First-principles data

Calculations on hexagonal Mg(101̄0) grown on cubic TiW(100) [bcc (100)] with r2SCAN+rVV10 yield a work of separation of 2.42 J/m2, a shortest interfacial contact distance of 2.83 Å and a work function difference (film minus the substrate) of -0.196 eV.
With DFT (r2SCAN), we obtain for La₁₂GeSi₆ in Im3̄ a calculated VBM–CBM gap of 0.00 eV.
With DFT (r2SCAN), we obtain for MgGa₂O₄ in R3m a largest electro-optic tensor element r_ij of 0.90 pm/V, a max. electro-optic FOM (n³r) of 6.11 pm/V and a maximum n³r/ε with ε along the applied field of 0.59 pm/V.
Calculations on CoFeIn₂O₆ in P3m1 with r2SCAN+U yield a cell volume per atom of 11.5 A^3/atom.
Calculations on Mg₃ZnGa₃ in C2/m with DFT-PBEsol yield a calculated VBM–CBM gap of 0.00 eV.
Calculations on V2O5 in C2/m with DD-r2SCANH yield an energy by which the lowest direct gap exceeds the band gap with the DD-r2SCANH functional of 0.15 eV.
Calculations on a neutral missing Ba atom (V_Ba) in BaLa₂O₄ in Pnma (Ba-rich) with DFT (r2SCAN) yield a ΔM_net of 0.0 μ_B.
With DFT (r2SCAN), we obtain for In₂Al₅As₄P₃ in R3m (+1% biaxial strain in the (0001) plane) a strain perpendicular to the (0001) plane of -0.505 %.